- Sc2AsPO6 (R3m): MS-B86bl unit-cell volume (hexagonal axes, 30 atoms) 450.9 Å³, volume per atom 15.03 Å³
- Be2CdS2Se (Cmc21): r2SCAN meta-GGA unit-cell volume (Z = 4) 438.2 Å³
- BaAgN (C2/c): r2SCAN meta-GGA unit-cell volume (36 atoms) 819.8 Å³, volume per atom 22.77 Å³
- defect chalcopyrite ZnGa<sub>2</sub>Se<sub>4</sub>: vdW-DF3-opt2 unit-cell volume (Z = 2) 336.3 Å³, volume per atom 24.02 Å³
- YPtGa<sub>2</sub> (Cmcm): r2SCAN meta-GGA unit-cell volume 293.1 Å³, number of atoms in the cell 16, volume per atom 18.32 Å³
- Cs<sub>2</sub>CaSnO<sub>4</sub> (P2<sub>1</sub>/m): r2SCAN meta-GGA unit-cell volume (16 atoms) 342.7 Å³, volume per atom 21.42 Å³
- Ta<sub>2</sub>W<sub>3</sub> (R-3m): PET-OMat-S (machine-learned potential) unit-cell volume (hexagonal axes) 253.6 Å³, number of atoms in the cell 15
- Ge<sub>3</sub>C (P6<sub>3</sub>mc): rev-vdW-DF2 unit-cell volume 144.1 Å³, number of atoms in the cell 8
- B<sub>4</sub>PN<sub>3</sub> (Pm-3m): GFN1-xTB (tight binding) unit-cell volume 56.16 Å³, number of formula units Z 1
- BTe (R-3m): r2SCAN+D3(BJ) unit-cell volume (hexagonal axes, 12 atoms) 247.8 Å³
- Hf<sub>4</sub>RuN<sub>4</sub> (I4/m): GGA-PBEsol unit-cell volume (18 atoms) 217.4 Å³, volume per atom 12.08 Å³
- NbN (Fm-3m): r2SCAN meta-GGA unit-cell volume (8 atoms) 85.59 Å³